Simulation summary

Within r²SCAN, the (10-10) facet of Ni2Ga3 (P-3m1) (top layer a half layer of Ga, then NiGa) is found to have a tensile surface stress averaged over directions of 1.2 N/m. The (10-1) facet of AgCu2O2(SO4)2 (C2/m) (top layer a half layer of Ag, then O) was studied in r²SCAN, where its tensile surface stress averaged over directions equals -0.8 N/m. Within r²SCAN, the (100) facet of CoPd8 (I4/mmm) (top layer a half layer of CoPd2, then 3 Pd) is found to have a tensile surface stress averaged over directions of 1.8 N/m. Within r²SCAN, the (100) facet of LaMg4Pd (Pmma) (top layer a half layer of Mg, then Mg and LaMgPd) is found to have a tensile surface stress averaged over directions of 0.5 N/m. The (11-1) facet of Ca2Pt2Ge (C2/c) (top layer CaGe, then Pt) was studied in r²SCAN, where its tensile surface stress averaged over directions equals 1.1 N/m. Within r²SCAN, the (100) facet of Ca3HfZr2N6 (C2/m) (top layer N, then CaZr, N, N and CaHf) is found to have a tensile surface stress averaged over directions of 2.2 N/m. Within r²SCAN, the (103) surface of SrAu2Si2 (I4/mmm) (ending in Au over Si) is found to have a tensile surface stress averaged over directions of 0.2 N/m. The (010) facet of CeMnSi2 (Cmcm) (top layer Si, then Ce) was studied in r²SCAN, where its tensile surface stress averaged over directions equals 1.7 N/m. Within r²SCAN, the (100) facet of Cr3GeN (P-42_1m) (top layer Cr, then CrGeN) is found to have a tensile surface stress averaged over directions of 0.7 N/m. Within r²SCAN, the (11-20) facet of UCuGa (P6_3/mmc) (top layer UCuGa, then UCuGa) is found to have a tensile surface stress averaged over directions of 1.7 N/m. Within r2SCAN+rVV10, the (111) surface of DySb (Fm-3m) (ending in half a plane of Dy over Sb) is found to have a tensile surface stress averaged over directions of -0.6 N/m. Within r²SCAN, the (105) facet of Ba4Bi3O10 (I4/mmm) (top layer a half layer of Ba2O, then O) is found to have a tensile surface stress averaged over directions of 1.0 N/m.